Q: What does r²SCAN give for fluorite-type PtAl2 (Fm-3m)?
A: The cell volume (Z = 4) is 205.8 Å³ and the volume per atom is 17.15 Å³.

Q: What does r2SCAN+rVV10 give for tetragonal CaCl2?
A: The cell volume (Z = 2) is 168.0 Å³.

Q: What does GGA-PBEsol give for SbGaO3 (Cm)?
A: The cell volume (Z = 2) is 129.2 Å³.

Task: estimate the GGA-PBEsol result for Sn3Si (Imm2).
Answer: cell volume 487.5 Å³ and number of atoms in the cell 16